In<sub>2</sub>Au<sub>3</sub>Ag<sub>6</sub> in C2/m, #12
functional: DFT (r2SCAN)
V<sub>zz</sub>(In): 1.27 ×10²¹ V/m²
asymmetry parameter of the electric field gradient at In: 0.47
magnitude of the In quadrupole coupling constant: 23.8 MHz
highest nuclear quadrupole resonance frequency of indium: 3.89 MHz

PdMg<sub>2</sub>Ca<sub>8</sub> in C2/m, #12
functional: DFT (r2SCAN)
V<sub>zz</sub>(Mg): -0.50 ×10²¹ V/m²
asymmetry parameter of the electric field gradient at Mg: 0.44
magnitude of the Mg quadrupole coupling constant: 2.42 MHz
highest nuclear quadrupole resonance frequency of magnesium: 0.702 MHz
V<sub>zz</sub>(Pd): -9.32 ×10²¹ V/m²
asymmetry parameter of the electric field gradient at Pd: 0.15

NaAgPtF6 in P-31c
functional: DFT (r2SCAN)
V<sub>zz</sub>(Na): 0.66 ×10²¹ V/m²
asymmetry parameter of the electric field gradient at Na: 0.00
magnitude of the Na quadrupole coupling constant: 1.67 MHz
highest nuclear quadrupole resonance frequency of sodium: 0.835 MHz
V<sub>zz</sub>(Ag): 0.84 ×10²¹ V/m²
asymmetry parameter of the electric field gradient at Ag: 0.00

CaB<sub>6</sub> in Pm-3m, #221
functional: DFT (r2SCAN)
V<sub>zz</sub>(Ca): 0.00 ×10²¹ V/m²
V<sub>zz</sub>(B): -1.24 ×10²¹ V/m²
asymmetry parameter of the electric field gradient at B: 0.00
magnitude of the B quadrupole coupling constant: 1.21 MHz
highest nuclear quadrupole resonance frequency of boron: 0.607 MHz

SmPbLiCl<sub>6</sub> in P-31c, #163
functional: r2SCAN+rVV10
V<sub>zz</sub>(Li): -0.019 ×10²¹ V/m²
asymmetry parameter of the electric field gradient at Li: 0.00
magnitude of the Li quadrupole coupling constant: 0.018 MHz
highest nuclear quadrupole resonance frequency of lithium: 0.009 MHz
V<sub>zz</sub>(Pb): 0.126 ×10²¹ V/m²
asymmetry parameter of the electric field gradient at Pb: 0.00

Ga<sub>2</sub>Li<sub>2</sub>KGe<sub>2</sub> in R-3m, #166
functional: DFT (r2SCAN)
V<sub>zz</sub>(K): -0.64 ×10²¹ V/m²
asymmetry parameter of the electric field gradient at K: 0.00
magnitude of the K quadrupole coupling constant: 0.927 MHz
highest nuclear quadrupole resonance frequency of potassium: 0.464 MHz
V<sub>zz</sub>(Li): -0.04 ×10²¹ V/m²
V<sub>zz</sub>(Ga): 6.52 ×10²¹ V/m²

Sn<sub>2</sub>PtBaSi in I4mm, #107
functional: DFT (r2SCAN)
V<sub>zz</sub>(Si): -3.54 ×10²¹ V/m²
asymmetry parameter of the electric field gradient at Si: 0.00

LaZnNiFeO6 in Cm
functional: r2SCAN+U
V<sub>zz</sub>(Fe): 0.40 ×10²¹ V/m²
asymmetry parameter of the electric field gradient at Fe: 0.58

MgIr3Si7 in R-3c
functional: DFT (r2SCAN)
V<sub>zz</sub>(Mg): 0.54 ×10²¹ V/m²
asymmetry parameter of the electric field gradient at Mg: 0.00
magnitude of the Mg quadrupole coupling constant: 2.59 MHz
highest nuclear quadrupole resonance frequency of magnesium: 0.778 MHz

Sr<sub>2</sub>Zn<sub>3</sub>P<sub>2</sub>O<sub>14</sub>Te<sub>2</sub> in P2<sub>1</sub>/c, #14
functional: DFT (r2SCAN)
V<sub>zz</sub>(Sr): 1.10 ×10²¹ V/m²
asymmetry parameter of the electric field gradient at Sr: 0.79
magnitude of the Sr quadrupole coupling constant: 8.15 MHz
highest nuclear quadrupole resonance frequency of strontium: 1.29 MHz
V<sub>zz</sub>(P): -1.54 ×10²¹ V/m²
asymmetry parameter of the electric field gradient at P: 0.98

AgTiO<sub>5</sub>P in C2/c, #15
functional: DFT (r2SCAN)
V<sub>zz</sub>(Ag): -7.38 ×10²¹ V/m²
asymmetry parameter of the electric field gradient at Ag: 0.99
V<sub>zz</sub>(Ti): -11.7 ×10²¹ V/m²
asymmetry parameter of the electric field gradient at Ti: 0.33
magnitude of the Ti quadrupole coupling constant: 69.7 MHz
highest nuclear quadrupole resonance frequency of titanium: 14.8 MHz

MoVBaO<sub>6</sub> in C2, #5
functional: r2SCAN+U
V<sub>zz</sub>(Ba): -5.30 ×10²¹ V/m²
asymmetry parameter of the electric field gradient at Ba: 0.69
magnitude of the Ba quadrupole coupling constant: 30.2 MHz
highest nuclear quadrupole resonance frequency of barium: 16.3 MHz
V<sub>zz</sub>(V): 4.27 ×10²¹ V/m²
asymmetry parameter of the electric field gradient at V: 0.67

Y2CrIr3 in R-3m
functional: DFT (r2SCAN)
V<sub>zz</sub>(Y): 1.68 ×10²¹ V/m²
asymmetry parameter of the electric field gradient at Y: 0.00
V<sub>zz</sub>(Cr): -3.17 ×10²¹ V/m²
asymmetry parameter of the electric field gradient at Cr: 0.00
magnitude of the Cr quadrupole coupling constant: 11.5 MHz
highest nuclear quadrupole resonance frequency of chromium: 5.76 MHz

La3Fe2Ga3 in C2/m
functional: DFT (r2SCAN)
V<sub>zz</sub>(Fe): 7.38 ×10²¹ V/m²
asymmetry parameter of the electric field gradient at Fe: 0.99

Zn<sub>2</sub>Au<sub>6</sub>Ag in C2/m, #12
functional: DFT (r2SCAN)
V<sub>zz</sub>(Ag): 5.96 ×10²¹ V/m²
asymmetry parameter of the electric field gradient at Ag: 0.96
V<sub>zz</sub>(Zn): -1.72 ×10²¹ V/m²
asymmetry parameter of the electric field gradient at Zn: 0.77
magnitude of the Zn quadrupole coupling constant: 5.07 MHz
highest nuclear quadrupole resonance frequency of zinc: 1.39 MHz

AgGa3Al2 in C2/m
functional: DFT (r2SCAN)
V<sub>zz</sub>(Ag): -2.10 ×10²¹ V/m²
asymmetry parameter of the electric field gradient at Ag: 0.46

Sn<sub>2</sub>Al<sub>3</sub>NiY<sub>3</sub> in P-62m, #189
functional: DFT (r2SCAN)
V<sub>zz</sub>(Y): -0.74 ×10²¹ V/m²
asymmetry parameter of the electric field gradient at Y: 0.18
V<sub>zz</sub>(Ni): 1.30 ×10²¹ V/m²
asymmetry parameter of the electric field gradient at Ni: 0.00
magnitude of the Ni quadrupole coupling constant: 5.10 MHz
highest nuclear quadrupole resonance frequency of nickel: 2.55 MHz

AlZnLa<sub>3</sub>S<sub>7</sub> in P6<sub>3</sub>, #173
functional: DFT (r2SCAN)
V<sub>zz</sub>(La): 9.19 ×10²¹ V/m²
asymmetry parameter of the electric field gradient at La: 0.77
magnitude of the La quadrupole coupling constant: 45.8 MHz
highest nuclear quadrupole resonance frequency of lanthanum: 9.18 MHz
V<sub>zz</sub>(Zn): 16.2 ×10²¹ V/m²
asymmetry parameter of the electric field gradient at Zn: 0.00

AlLa<sub>2</sub>SrN in P4/mmm, #123
functional: r2SCAN+rVV10
V<sub>zz</sub>(N): 1.50 ×10²¹ V/m²
asymmetry parameter of the electric field gradient at N: 0.00
magnitude of the N quadrupole coupling constant: 0.743 MHz
highest nuclear quadrupole resonance frequency of nitrogen: 0.557 MHz

AgCs<sub>2</sub>Br<sub>3</sub>Cl in Amm2, #38
functional: r2SCAN+rVV10
V<sub>zz</sub>(Cs): -2.53 ×10²¹ V/m²
asymmetry parameter of the electric field gradient at Cs: 0.82
magnitude of the Cs quadrupole coupling constant: 0.210 MHz
highest nuclear quadrupole resonance frequency of cesium: 0.042 MHz
V<sub>zz</sub>(Ag): 6.10 ×10²¹ V/m²
asymmetry parameter of the electric field gradient at Ag: 0.13

Sn<sub>3</sub>Au<sub>4</sub>CaBa<sub>2</sub> in P-4m2, #115
functional: DFT (r2SCAN)
V<sub>zz</sub>(Ba): 4.22 ×10²¹ V/m²
asymmetry parameter of the electric field gradient at Ba: 0.56
magnitude of the Ba quadrupole coupling constant: 24.1 MHz
highest nuclear quadrupole resonance frequency of barium: 12.6 MHz
V<sub>zz</sub>(Ca): 3.66 ×10²¹ V/m²
asymmetry parameter of the electric field gradient at Ca: 0.00

Au<sub>2</sub>RhBa<sub>5</sub>O in Cmc2<sub>1</sub>, #36
functional: DFT (r2SCAN)
V<sub>zz</sub>(Rh): -3.21 ×10²¹ V/m²
asymmetry parameter of the electric field gradient at Rh: 0.81
V<sub>zz</sub>(O): -1.11 ×10²¹ V/m²
asymmetry parameter of the electric field gradient at O: 0.49
magnitude of the O quadrupole coupling constant: 0.690 MHz
highest nuclear quadrupole resonance frequency of oxygen: 0.198 MHz

BaEuAl4O8 in P-31m
functional: DFT (r2SCAN)
V<sub>zz</sub>(Ba): 1.31 ×10²¹ V/m²
asymmetry parameter of the electric field gradient at Ba: 0.00
magnitude of the Ba quadrupole coupling constant: 7.47 MHz
highest nuclear quadrupole resonance frequency of barium: 3.73 MHz
V<sub>zz</sub>(Eu): -12.2 ×10²¹ V/m²
asymmetry parameter of the electric field gradient at Eu: 0.00

Ba<sub>4</sub>SbI<sub>3</sub> in P2/c, #13
functional: r2SCAN+rVV10
V<sub>zz</sub>(Sb): -2.01 ×10²¹ V/m²
asymmetry parameter of the electric field gradient at Sb: 0.49
magnitude of the Sb quadrupole coupling constant: 26.4 MHz
highest nuclear quadrupole resonance frequency of antimony: 7.59 MHz

ZnNi<sub>4</sub>La<sub>2</sub>P<sub>3</sub> in P-4m2, #115
functional: DFT (r2SCAN)
V<sub>zz</sub>(La): 3.33 ×10²¹ V/m²
asymmetry parameter of the electric field gradient at La: 0.36
magnitude of the La quadrupole coupling constant: 16.6 MHz
highest nuclear quadrupole resonance frequency of lanthanum: 3.50 MHz
V<sub>zz</sub>(Zn): 0.01 ×10²¹ V/m²

Pt<sub>5</sub>LaSi<sub>3</sub> in Cmcm, #63
functional: DFT (r2SCAN)
V<sub>zz</sub>(La): 0.76 ×10²¹ V/m²
asymmetry parameter of the electric field gradient at La: 0.99
magnitude of the La quadrupole coupling constant: 3.80 MHz
highest nuclear quadrupole resonance frequency of lanthanum: 0.727 MHz

Cs<sub>3</sub>As<sub>2</sub>Br<sub>9</sub> in P-3m1, #164
functional: r2SCAN+rVV10
V<sub>zz</sub>(As): -3.01 ×10²¹ V/m²
asymmetry parameter of the electric field gradient at As: 0.00
magnitude of the As quadrupole coupling constant: 22.7 MHz
highest nuclear quadrupole resonance frequency of arsenic: 11.3 MHz